Calculated properties

With DFT-PBEsol, we obtain for Co6NiTi (space group P4/mmm, tetragonal) (P4/mmm-ordered, unlike-pair fraction 33%) an energy relative to the Fm-3m ordering of -27.42 meV atom⁻¹.